Computed values

Crystal, Symmetry, System, Theory, Remark, Result
HgCdS2, Pna21, "S vacancy, site 4a at 0.08 0.62 0.63, in the growth that favours it most", r²SCAN+rVV10 with HSE06 band edges, further charges may be stable, formation energy at the VBM for charge state +2 -0.12 eV; formation energy at the VBM for charge state 0 1.25 eV
Mg8B5N10I, Imma, "C on N's site, site 16j at 0.14 0.12 0.1, in the growth that favours it most", r²SCAN with HSE06 band edges, -, formation energy at the VBM for charge state 0 2.08 eV; formation energy at the VBM for charge state -1 4.17 eV
GaInO₄Zn, "R3m, #160", "Y incorporated on the Ga sublattice, growth conditions giving the lowest defect formation energy", r²SCAN with HSE06 band edges, -, formation energy at the VBM for charge state 0 1.20 eV
ClErMoO₄, "C2/m, #12", "Cr incorporated on the Mo sublattice, growth conditions giving the lowest defect formation energy", r²SCAN with HSE06 band edges, further charges may be stable, formation energy at the VBM for charge state 0 1.64 eV; formation energy at the VBM for charge state -1 4.10 eV; formation energy at the VBM for charge state -2 7.36 eV